Computed values

According to r2SCAN, the La-Pt-In compound LaPt₄In [F4̄3m, No. 216] (remark: metallic, and in good metals electrons carry most of the heat) has an electron thermal conductivity at 300 K via the Wiedemann–Franz relation (PBEsol including spin–orbit interaction) of 8.4 W m⁻¹ K⁻¹, a B/G of 3.26, a longitudinal wave velocity of 3.90 km s⁻¹, a transverse acoustic velocity of 1.82 km s⁻¹, a Debye-averaged speed of sound of 2.05 km s⁻¹, a Debye temp. of 228 K and a κL,min of 0.59 W m⁻¹ K⁻¹.